Computed values

DFT-r2SCAN run on MgPd₂Au₈ (Immm) finished: bare Drude plasma energy = 6.05 eV, lowest bare plasma energy over all polarisations = 5.84 eV, Q_LSP (−ε′/ε″) at 633 nm = 0.48, solar absorptance of an opaque sample = 33 %, VLT (10 nm film) = 32 %, bandwidth of hyperbolic dispersion = 0.00 eV
DFT-r2SCAN run on Sr2Pt8Ge (Amm2) finished: bare Drude plasma energy = 3.46 eV, lowest bare plasma energy over all polarisations = 3.12 eV, lowest plasmon frequency = 12.48 eV, Q_LSP (−ε′/ε″) at 633 nm = 0.29, solar absorptance of an opaque sample = 37 %, VLT (10 nm film) = 22 %
DFT-r2SCAN run on Ca₂Ni₄GeSb₃ (P-4m2) finished: bare Drude plasma energy = 4.59 eV, lowest bare plasma energy over all polarisations = 3.79 eV, lowest plasmon frequency = 15.21 eV, Q_LSP (−ε′/ε″) at 633 nm = 0.37, solar absorptance of an opaque sample = 42 %, VLT (10 nm film) = 46 %
DFT-r2SCAN run on Sr₂Pd₄PtSn₃ (P-4m2) finished: bare Drude plasma energy = 4.89 eV, lowest bare plasma energy over all polarisations = 3.57 eV, lowest plasmon frequency = 12.12 eV, Q_LSP (−ε′/ε″) at 633 nm = 0.65, solar absorptance of an opaque sample = 35 %, VLT (10 nm film) = 40 %
DFT-r2SCAN run on CaLaAuSi3 (Fmmm) finished: bare Drude plasma energy = 3.11 eV, lowest bare plasma energy over all polarisations = 2.63 eV, lowest plasmon frequency = 13.78 eV, solar absorptance of an opaque sample = 53 %, VLT (10 nm film) = 24 %, bandwidth of hyperbolic dispersion = 0.00 eV
DFT-r2SCAN run on Mg₆Ni₂Rh (Immm) finished: bare Drude plasma energy = 4.00 eV, lowest bare plasma energy over all polarisations = 3.37 eV, lowest plasmon frequency = 11.65 eV, Q_LSP (−ε′/ε″) at 633 nm = 0.57, solar absorptance of an opaque sample = 34 %, VLT (10 nm film) = 30 %
DFT-r2SCAN run on Rh₂CrSi (I4/mmm) finished: bare Drude plasma energy = 2.70 eV, lowest bare plasma energy over all polarisations = 2.18 eV, lowest plasmon frequency = 17.41 eV, solar absorptance of an opaque sample = 42 %, VLT (10 nm film) = 10 %, bandwidth of hyperbolic dispersion = 0.00 eV
r2SCAN+rVV10 run on CuNb2S4 (P3m1) finished: bare Drude plasma energy = 2.41 eV, lowest bare plasma energy over all polarisations = 0.43 eV, lowest plasmon frequency = 0.82 eV, transparency window width above the plasmon energy = 0.84 eV, solar absorptance of an opaque sample = 65 %, VLT (10 nm film) = 41 %
DFT-r2SCAN run on Ti₄BN₂ (Cmcm) finished: bare Drude plasma energy = 2.88 eV, lowest bare plasma energy over all polarisations = 2.56 eV, lowest plasmon frequency = 13.09 eV, solar absorptance of an opaque sample = 45 %, VLT (10 nm film) = 30 %, bandwidth of hyperbolic dispersion = 0.00 eV
DFT-r2SCAN run on Ni₅Ge₃ (Cmmm) finished: bare Drude plasma energy = 5.00 eV, lowest bare plasma energy over all polarisations = 4.32 eV, lowest plasmon frequency = 19.46 eV, Q_LSP (−ε′/ε″) at 633 nm = 0.15, solar absorptance of an opaque sample = 43 %, VLT (10 nm film) = 30 %
DFT-r2SCAN run on ScRuSn₄ (I4/mcm) finished: bare Drude plasma energy = 2.46 eV, lowest bare plasma energy over all polarisations = 2.29 eV, lowest plasmon frequency = 15.32 eV, solar absorptance of an opaque sample = 44 %, VLT (10 nm film) = 18 %, bandwidth of hyperbolic dispersion = 0.00 eV
r2SCAN+rVV10 run on SrY3Se4 (Cmmm) finished: bare Drude plasma energy = 4.81 eV, lowest bare plasma energy over all polarisations = 4.63 eV, lowest plasmon frequency = 2.38 eV, transparency window width above the plasmon energy = 0.00 eV, Q_LSP (−ε′/ε″) at 633 nm = 1.6, solar absorptance of an opaque sample = 38 %
DFT-r2SCAN run on SrNi3Ga2 (P6/mmm) finished: bare Drude plasma energy = 4.50 eV, lowest bare plasma energy over all polarisations = 2.38 eV, lowest plasmon frequency = 13.68 eV, Q_LSP (−ε′/ε″) at 633 nm = 0.97, solar absorptance of an opaque sample = 38 %, VLT (10 nm film) = 48 %
DFT-r2SCAN run on Ca₃Pd₄Si₂ (C2/m) finished: bare Drude plasma energy = 3.77 eV, lowest bare plasma energy over all polarisations = 2.07 eV, lowest plasmon frequency = 12.19 eV, Q_LSP (−ε′/ε″) at 633 nm = 0.24, solar absorptance of an opaque sample = 42 %, VLT (10 nm film) = 37 %
DFT-r2SCAN run on VNiZn₂ (P4mm) finished: bare Drude plasma energy = 3.63 eV, lowest bare plasma energy over all polarisations = 3.39 eV, lowest plasmon frequency = 14.34 eV, solar absorptance of an opaque sample = 40 %, VLT (10 nm film) = 16 %, bandwidth of hyperbolic dispersion = 0.00 eV
DFT-r2SCAN run on ScZr₂Sn₂ (P4/mbm) finished: bare Drude plasma energy = 2.08 eV, lowest bare plasma energy over all polarisations = 1.72 eV, lowest plasmon frequency = 15.43 eV, solar absorptance of an opaque sample = 49 %, VLT (10 nm film) = 27 %, bandwidth of hyperbolic dispersion = 0.00 eV